First-principles data

r2SCAN+rVV10 run on Cs₃Bi₂ (space group No. 15) finished: one-dimensional r.m.s. amplitude of vibration of cesium atoms at 0 K = 0.055 Å, one-dimensional r.m.s. amplitude of vibration of bismuth atoms at 0 K = 0.046 Å
r2SCAN meta-GGA run on Ba₄OF₆ (space group No. 137) finished: one-dimensional r.m.s. amplitude of vibration of barium atoms at 0 K = 0.038 Å, one-dimensional r.m.s. amplitude of vibration of oxygen atoms at 0 K = 0.064 Å, one-dimensional r.m.s. amplitude of vibration of fluorine atoms at 0 K = 0.069 Å
r2SCAN+rVV10 run on CsGdTe₄ (space group No. 125) finished: one-dimensional r.m.s. amplitude of vibration of cesium atoms at 0 K = 0.051 Å, one-dimensional r.m.s. amplitude of vibration of gadolinium atoms at 0 K = 0.037 Å, one-dimensional r.m.s. amplitude of vibration of tellurium atoms at 0 K = 0.042 Å
r2SCAN meta-GGA run on Co₂FeSi (space group No. 225) finished: one-dimensional r.m.s. amplitude of vibration of cobalt atoms at 0 K = 0.037 Å, one-dimensional r.m.s. amplitude of vibration of iron atoms at 0 K = 0.037 Å, one-dimensional r.m.s. amplitude of vibration of silicon atoms at 0 K = 0.045 Å
r2SCAN+rVV10 run on ordered Rb₀.₇₅K₀.₂₅TlCl₂ (space group No. 166) finished: one-dimensional r.m.s. amplitude of vibration of rubidium atoms at 0 K = 0.057 Å, one-dimensional r.m.s. amplitude of vibration of potassium atoms at 0 K = 0.069 Å, one-dimensional r.m.s. amplitude of vibration of thallium atoms at 0 K = 0.049 Å, one-dimensional r.m.s. amplitude of vibration of chlorine atoms at 0 K = 0.072 Å
r2SCAN meta-GGA run on L12 Mn₃Ir finished: one-dimensional r.m.s. amplitude of vibration of manganese atoms at 0 K = 0.041 Å, one-dimensional r.m.s. amplitude of vibration of iridium atoms at 0 K = 0.029 Å
r2SCAN meta-GGA run on YNi₂Ge₂ (space group No. 139) finished: one-dimensional r.m.s. amplitude of vibration of yttrium atoms at 0 K = 0.039 Å, one-dimensional r.m.s. amplitude of vibration of nickel atoms at 0 K = 0.046 Å, one-dimensional r.m.s. amplitude of vibration of germanium atoms at 0 K = 0.040 Å
r2SCAN meta-GGA run on SrMg₂V₂O₈ (space group No. 110) finished: one-dimensional r.m.s. amplitude of vibration of strontium atoms at 0 K = 0.046 Å, one-dimensional r.m.s. amplitude of vibration of magnesium atoms at 0 K = 0.051 Å, one-dimensional r.m.s. amplitude of vibration of vanadium atoms at 0 K = 0.037 Å, one-dimensional r.m.s. amplitude of vibration of oxygen atoms at 0 K = 0.059 Å
r2SCAN meta-GGA run on LaZnAsO (space group No. 166) finished: one-dimensional r.m.s. amplitude of vibration of lanthanum atoms at 0 K = 0.033 Å, one-dimensional r.m.s. amplitude of vibration of zinc atoms at 0 K = 0.047 Å, one-dimensional r.m.s. amplitude of vibration of arsenic atoms at 0 K = 0.040 Å, one-dimensional r.m.s. amplitude of vibration of oxygen atoms at 0 K = 0.060 Å
r2SCAN meta-GGA run on hexagonal perovskite Ba₃ZnIr₂O₉ finished: one-dimensional r.m.s. amplitude of vibration of barium atoms at 0 K = 0.037 Å, one-dimensional r.m.s. amplitude of vibration of zinc atoms at 0 K = 0.042 Å, one-dimensional r.m.s. amplitude of vibration of iridium atoms at 0 K = 0.027 Å, one-dimensional r.m.s. amplitude of vibration of oxygen atoms at 0 K = 0.060 Å
r2SCAN meta-GGA run on orthorhombic-I ZrO₂ finished: one-dimensional r.m.s. amplitude of vibration of zirconium atoms at 0 K = 0.031 Å, one-dimensional r.m.s. amplitude of vibration of oxygen atoms at 0 K = 0.053 Å
r2SCAN+rVV10 run on HfNBr (space group No. 59) finished: one-dimensional r.m.s. amplitude of vibration of hafnium atoms at 0 K = 0.029 Å, one-dimensional r.m.s. amplitude of vibration of nitrogen atoms at 0 K = 0.050 Å, one-dimensional r.m.s. amplitude of vibration of bromine atoms at 0 K = 0.049 Å
r2SCAN meta-GGA run on Pb₂Cu(BO₃)₂ (space group No. 14) finished: one-dimensional r.m.s. amplitude of vibration of lead atoms at 0 K = 0.036 Å, one-dimensional r.m.s. amplitude of vibration of copper atoms at 0 K = 0.042 Å, one-dimensional r.m.s. amplitude of vibration of boron atoms at 0 K = 0.055 Å, one-dimensional r.m.s. amplitude of vibration of oxygen atoms at 0 K = 0.062 Å
r2SCAN+rVV10 run on Cs₂Cu₂TiSe₄ (space group No. 132) finished: one-dimensional r.m.s. amplitude of vibration of cesium atoms at 0 K = 0.046 Å, one-dimensional r.m.s. amplitude of vibration of copper atoms at 0 K = 0.052 Å, one-dimensional r.m.s. amplitude of vibration of titanium atoms at 0 K = 0.042 Å, one-dimensional r.m.s. amplitude of vibration of selenium atoms at 0 K = 0.044 Å
r2SCAN meta-GGA run on WRu₃ (space group No. 187) finished: one-dimensional r.m.s. amplitude of vibration of tungsten atoms at 0 K = 0.028 Å, one-dimensional r.m.s. amplitude of vibration of ruthenium atoms at 0 K = 0.032 Å
r2SCAN meta-GGA run on LaAsP₄ (space group No. 11) finished: one-dimensional r.m.s. amplitude of vibration of lanthanum atoms at 0 K = 0.038 Å, one-dimensional r.m.s. amplitude of vibration of arsenic atoms at 0 K = 0.045 Å, one-dimensional r.m.s. amplitude of vibration of phosphorus atoms at 0 K = 0.051 Å
r2SCAN meta-GGA run on Mn₃Ni₅ (space group No. 65) finished: one-dimensional r.m.s. amplitude of vibration of manganese atoms at 0 K = 0.040 Å, one-dimensional r.m.s. amplitude of vibration of nickel atoms at 0 K = 0.039 Å
r2SCAN meta-GGA run on Gd₅As₂O₁₀I (space group No. 12) finished: one-dimensional r.m.s. amplitude of vibration of gadolinium atoms at 0 K = 0.032 Å, one-dimensional r.m.s. amplitude of vibration of arsenic atoms at 0 K = 0.037 Å, one-dimensional r.m.s. amplitude of vibration of oxygen atoms at 0 K = 0.058 Å, one-dimensional r.m.s. amplitude of vibration of iodine atoms at 0 K = 0.042 Å
r2SCAN meta-GGA run on CaLa₂S₂F₄ (space group No. 139) finished: one-dimensional r.m.s. amplitude of vibration of calcium atoms at 0 K = 0.048 Å, one-dimensional r.m.s. amplitude of vibration of lanthanum atoms at 0 K = 0.033 Å, one-dimensional r.m.s. amplitude of vibration of sulfur atoms at 0 K = 0.050 Å, one-dimensional r.m.s. amplitude of vibration of fluorine atoms at 0 K = 0.063 Å
r2SCAN meta-GGA run on CdGaAsS (space group No. 160) finished: one-dimensional r.m.s. amplitude of vibration of cadmium atoms at 0 K = 0.045 Å, one-dimensional r.m.s. amplitude of vibration of gallium atoms at 0 K = 0.044 Å, one-dimensional r.m.s. amplitude of vibration of arsenic atoms at 0 K = 0.041 Å, one-dimensional r.m.s. amplitude of vibration of sulfur atoms at 0 K = 0.051 Å
r2SCAN meta-GGA run on Ca₂Ge₃O₈ (space group No. 12) finished: one-dimensional r.m.s. amplitude of vibration of calcium atoms at 0 K = 0.045 Å, one-dimensional r.m.s. amplitude of vibration of germanium atoms at 0 K = 0.034 Å, one-dimensional r.m.s. amplitude of vibration of oxygen atoms at 0 K = 0.052 Å
r2SCAN meta-GGA run on Si (space group No. 12) finished: one-dimensional r.m.s. amplitude of vibration of silicon atoms at 0 K = 0.049 Å
r2SCAN+rVV10 run on 1T-PtSe₂ (space group No. 164) finished: one-dimensional r.m.s. amplitude of vibration of platinum atoms at 0 K = 0.029 Å, one-dimensional r.m.s. amplitude of vibration of selenium atoms at 0 K = 0.039 Å
r2SCAN+rVV10 run on Rb₂ZrAs₂S₆ (space group No. 147) finished: one-dimensional r.m.s. amplitude of vibration of rubidium atoms at 0 K = 0.057 Å, one-dimensional r.m.s. amplitude of vibration of zirconium atoms at 0 K = 0.042 Å, one-dimensional r.m.s. amplitude of vibration of arsenic atoms at 0 K = 0.047 Å, one-dimensional r.m.s. amplitude of vibration of sulfur atoms at 0 K = 0.060 Å